Simulation summary

r²SCAN gives Mg8AgZn2 in C2/m a real relative permittivity (n² − k²) at 633 nm of -30 and an imaginary relative permittivity (2nk) at 633 nm of 21.

GGA-PBEsol gives Zr2MoSi2 in C2/m a bulk modulus B of 162 GPa.

r²SCAN gives RhCu4Zn in C2/m an elastic shear modulus of 58.3 GPa, an elastic modulus of 157 GPa, a Poisson's ratio ν of 0.35, a D_calc of 9.60 g cm⁻³, a bulk modulus of elasticity of 170 GPa and a universal elastic anisotropy (AU) of 1.7.

LDA predicts that the PdNiTe (010) surface in Pnma (9.4 Å film) has a mean density of states in a window of roughly ±0.2 eV centred on EF of 0.620 states/eV per atom.

r²SCAN gives Zr6Pt2P in P-62m an imaginary dielectric function ε2 (interband only) at 0.5 eV of 128, an imaginary dielectric function ε2 (interband only) at 0.75 eV of 69, an imaginary dielectric function ε2 (interband only) at 1 eV of 45, an imaginary dielectric function ε2 (interband only) at 1.25 eV of 34, an imaginary dielectric function ε2 (interband only) at 1.5 eV of 33 and an imaginary dielectric function ε2 (interband only) at 2 eV of 19.

r2SCAN shifted to the HSE06 gap predicts that CaHf(SO4)3 in R3c has a direct absorption onset at α = 1 μm⁻¹ of 6.73 eV, a calculated absorption onset relative to the band gap of 0.04 eV, a direct absorption onset at α = 10 μm⁻¹ of 6.93 eV, a direct optical absorption coefficient α at λ = 589 nm of 0.00 per μm and an ideal PCE at 0.5 μm absorber thickness (direct transitions only) of 0.0 %.

HSE predicts that SnGe2SiS8 in P-4 has a calculated direct gap Eg,dir of 3.485 eV.

r2SCAN+rVV10 gives MnInZrTe3 in Cmcm a mean Bader atomic volume of manganese of 14.7 Å³, a mean Bader atomic volume of indium of 27.1 Å³, a mean Bader atomic volume of zirconium of 15.9 Å³ and a mean Bader atomic volume of tellurium of 36.7 Å³.

r2SCAN+U gives Sr3CoInO6 in R-3c an effective mass of holes in the a–b plane of 6.2 m0 and a hole effective mass along the c axis of 2.1 m0.

r2SCAN+U predicts that BaMn2(P2O7)2 in P-1 (at 300 K) has a κL ∥ a (within one 100 nm grain) of 2.9 W/mK, a lattice contribution to the thermal conductivity along b within one grain of size 100 nm of 2.9 W/mK and a lattice thermal conductivity κL of an individual 100 nm crystallite along the c axis of 1.6 W/mK.

r²SCAN gives CrThO4(IO3)2 in P212121 an energy above the hull (EAH) of 0.0 meV per atom, an energy of cohesion of 4.46 eV/atom, a D_calc of 5.51 g cm⁻³ and an energy of formation including the spin-orbit interaction of -1.565 eV/atom.

SevenNet-0 (machine-learned potential) gives Cs2AgCl in Cmcm a V/N of 47.1 Å³ per atom.

HSE12s gives a film with its surfaces parallel to the (001) planes of PdIn (about 10 Å thick) a mean density of states in a window of roughly ±0.2 eV centred on EF of 0.267 states/eV per atom.

r2SCAN+rVV10 gives BeSiAsP in Cc an aa component of the lattice thermal conductivity tensor at 300 K (BTE with r2SCAN force constants) of 77.49 W/mK, a BTE-calculated b-direction phonon thermal conductivity κph at 300 K in r2SCAN of 77.12 W/mK, a c-axis phonon thermal conductivity κph at T = 300 K (Boltzmann transport equation, r²SCAN meta-GGA) of 82.63 W/mK, a thermal-conductivity-weighted median phonon mean free path at 300 K from r2SCAN BTE calculations of 583.1 nm, a Tr(κL)/3 of the isotopically pure material at 300 K (BTE, r2SCAN functional) of 79.29 W/mK and a fractional four-phonon contribution to the inverse lifetime of heat-carrying phonons at 300 K from Boltzmann transport theory at the r2SCAN level of 5.0 %.

r²SCAN gives Sr2ZrIrO6 in C2/m (at 2 GPa) a longest O–X distance (X = first-shell neighbor) of 2.063 angstrom and a relative volume change of -1.084 %.

r2SCAN+DMFT at 600 K with a fixed double counting, paramagnetic predicts that ScFeSi in P-62m (double counting: fixed, bands: r2scan, kelvin: 600) has a paramagnetic DMFT band gap of 0.0 eV, a maximum persistent local moment μ_loc (one Cartesian component, paramagnetic DMFT) of 1.00 μB and a largest unscreened (instantaneous) local moment along one axis within DMFT of 1.98 μB.

r²SCAN gives Pd5Cu5Ag2 in P-1 a N(EF) of 0.31 per eV per atom.

r²SCAN gives Fe2Pd3Ag in P4/mmm a magnetisation μ0M of 0.97 T and a degree of spin polarisation at the Fermi energy of -66 %.

r²SCAN gives Zr3Pd4Ga4 in Immm a lightness (L*) of 80, a CIELAB a* of 0.00, a CIELAB b* (+ yellow, − blue) of 5 and a C* of 5.

r²SCAN predicts that HfZrO4 in I41md has a bulk modulus B of 220 GPa.

r2SCAN+D3(BJ) gives RbSbO2 in C2/c a static k value of 9.1.

MACE-MPA-0 (machine-learned potential) predicts that TiCoPtAl in I-4m2 has a Voigt–Reuss–Hill shear modulus of 73.31 GPa, a Young's modulus E in the Hill approximation of 196.3 GPa, an elastic constant C11 of 266.8 GPa, an elastic constant C12 of 150.7 GPa, an elastic constant C13 of 181.4 GPa and an elastic constant C33 of 275.8 GPa.

r²SCAN gives La4Se3SCl4 in Pm (+2.4% biaxial strain in the (001) plane, other dimensions held) an average distance from each atom to its closest neighbor of 2.991 angstrom, a shortest center-to-vertex distance in the Cl coordination polyhedron of 2.928 angstrom and a longest Cl–X distance (X = first-shell neighbor) of 3.824 angstrom.

r²SCAN predicts that Co5B16 in Pmma (at 300 K) (remark: metallic, and in good metals electrons carry most of the heat; the lattice part leaves out scattering by electrons, so may be too high) has a phonon thermal conductivity (κph) of 15 W/mK, a lattice thermal conductivity κ_pure of isotopically pure material of 16 W/mK, a lattice thermal conductivity including grain-boundary scattering (100 nm grains) of 9.1 W/mK, a phonon thermal diffusivity of 4.4 mm²/s, an isochoric volumetric heat capacity of 3.44 MJ/(m³ K) and a specific-heat-weighted anharmonic phonon linewidth in percent of frequency of 0.85.